DFT results

r²SCAN+rVV10 gives UH2Br (R-3m) a hole mass (in the ab plane) of 0.88 m_e. r2SCAN meta-GGA gives Ta12MoO33 (C2) a hole mass (along b) of 4.1 m_e. r²SCAN+rVV10 predicts that C4H8N10O6 (P-1) has a hole mass (along c) of 9.9 m_e and a hole mass (at 17° from the normal to the ac plane) of 22 m_e. r²SCAN+rVV10 predicts that TlAuSnS3 (P2_1/m) has a hole mass (along b) of 0.90 m_e, a hole mass (at 7° from [10−1]) of 1.7 m_e and a hole mass (along [101]) of 4.4 m_e. r2SCAN meta-GGA gives Na2Cr2SiSe6 (C2/m) a hole mass (along b) of 0.40 m_e and a hole mass (along a) of 0.97 m_e. r²SCAN+U predicts that ordered Na1.5Li0.5MnO3 (C2/m) has a hole mass (at 3° from a) of 3.2 m_e, a hole mass (along b) of 3.5 m_e and a hole mass (at 3° from the normal to the ab plane) of 20 m_e. r²SCAN+rVV10 gives Na3Tl3PbCl8 (R-3m) a hole mass (in the ab plane) of 2.8 m_e and a hole mass (along c) of 2.6 m_e. r2SCAN meta-GGA predicts that Ba2NpF8 (C2/m) has a hole mass (along b) of 16 m_e. r²SCAN+rVV10 predicts that BaB2Te2S6 (P-1) has a hole mass (at 5° from [01−1]) of 1.2 m_e, a hole mass (at 32° from a) of 1.8 m_e and a hole mass (at 13° from [1−10]) of 3.7 m_e. r2SCAN meta-GGA predicts that Eu2GeMoO8 (I-4) has a hole mass (in the ab plane) of 3.7 m_e and a hole mass (along c) of 24 m_e. r²SCAN+rVV10 gives Rb2NiWS4 (Fddd) a hole mass (along c) of 1.6 m_e, a hole mass (along a) of 2.3 m_e and a hole mass (along b) of 3.7 m_e. r2SCAN meta-GGA gives KNaTeO3 (P-3) a hole mass (in the ab plane) of 4.1 m_e and a hole mass (along c) of 1.4 m_e. r2SCAN meta-GGA gives Ac2IrO6 (P2_1/c) a hole mass (along b) of 3.6 m_e, a hole mass (at 6° from the normal to the bc plane) of 15 m_e and a hole mass (at 6° from c) of 29 m_e. r2SCAN meta-GGA gives BaTi4O9 (barium tetratitanate) (Pmmn) a hole mass (along a) of 3.1 m_e, a hole mass (along c) of 6.7 m_e and a hole mass (along b) of 27 m_e. r²SCAN+U gives AgCoPO4 (P-1) a hole mass (at 14° from the normal to the ab plane) of 2.5 m_e, a hole mass (at 3° from a) of 3.8 m_e and a hole mass (at 20° from b) of 15 m_e. r²SCAN+U predicts that Ba3CeV2O9 (C2) has a hole mass (at 7° from [10−1]) of 8.4 m_e, a hole mass (along b) of 20 m_e and a hole mass (at 12° from [101]) of 36 m_e. r2SCAN meta-GGA predicts that AgBSe2 (Pna2_1) has a hole mass (along a) of 0.21 m_e, a hole mass (along b) of 1.2 m_e and a hole mass (along c) of 1.6 m_e. r2SCAN meta-GGA gives Rb2CaThO4 (P2/m) a hole mass (at 8° from [10−1]) of 0.82 m_e, a hole mass (along b) of 4.2 m_e and a hole mass (at 2° from [101]) of 5.1 m_e. r²SCAN+rVV10 predicts that ordered Sr0.5Ca0.5S (R-3m) has a hole mass (in the ab plane) of 0.91 m_e and a hole mass (along c) of 0.92 m_e. r2SCAN meta-GGA gives BiRuSe (P2_1/c) a hole mass (at 2° from the normal to the ab plane) of 0.48 m_e, a hole mass (along b) of 0.70 m_e and a hole mass (at 2° from a) of 1.2 m_e. r²SCAN+rVV10 gives Cs3Sn2Br4Cl3 (Immm) a hole mass (along b) of 0.099 m_e and a hole mass (along a) of 0.15 m_e. r2SCAN meta-GGA gives Sr3ZnAl4O10 (Pca2_1) a hole mass (along c) of 4.1 m_e and a hole mass (along b) of 18 m_e. r²SCAN+rVV10 predicts that SrCdBiF (P4/nmm) has a hole mass (in the ab plane) of 0.26 m_e and a hole mass (along c) of 17 m_e. r2SCAN meta-GGA gives Zn2NCl (I-42d) a hole mass (in the ab plane) of 1.1 m_e and a hole mass (along c) of 1.5 m_e.